Simulation summary

[HSE06] hR24-WB3: conventional cell volume (hexagonal axes, 24 atoms) = 217.6 Å³
[optB86b-vdW] Pt3TeSe5 (P3m1): conventional cell volume = 191.1 Å³, number of formula units Z = 1
[vdW-DF3-opt2] P8SeS3 (Cm): conventional cell volume = 478.4 Å³, number of atoms in the cell = 24
[MACE-MPA-0+D3(BJ) (machine-learned potential)] monoclinic SrPbBi4O8 (No. 8): conventional cell volume (Z = 2) = 510.8 Å³
[PET-MAD-S 1.6 (machine-learned potential)] hexagonal Mo4B2SnGe (No. 187): conventional cell volume = 114.2 Å³, number of atoms in the cell = 8, volume per atom = 14.28 Å³
[PBEsol] tetragonal ZrVN2 (No. 123): conventional cell volume (Z = 1) = 41.47 Å³, volume per atom = 10.37 Å³
[r²SCAN+U] monoclinic Sm2FeMoO6 (No. 14): conventional cell volume = 245.2 Å³, number of atoms in the cell = 20
[PBEsol] Ru2CoNi2Al5 (P4mm): conventional cell volume = 122.8 Å³, number of formula units Z = 1, volume per atom = 12.28 Å³